First-principles data

Compound; Symmetry; Theory; Remark; Energy of mixing from Ag2B and Ag2C in the Fm-3m structure [meV/atom]
Ag8B3C; Pm-3m; DFT (PBEsol); doubtful: the cell and its end members may not have kept one structure; -4.750